{"compound": "F₅Na₂Ni", "space_group": "C2/c, #15", "method": "r²SCAN+U", "Ni–F nearest-neighbor distance [Å]": 1.81, "Na–F nearest-neighbor distance [Å]": 2.21}
{"compound": "BaHfSe₃", "space_group": "Cmcm, #63", "method": "r²SCAN+rVV10 shifted to the HSE06 gap", "theoretical absorption onset energy minus bandgap [eV]": 0.62, "photon energy hν at the 10 per micron onset of direct absorption [eV]": 2.19, "linear absorption coefficient (direct transitions, 589 nm) [per μm]": 8.1, "ideal solar cell efficiency for a 0.5 μm thick absorber with direct absorption only [%]": 15.8}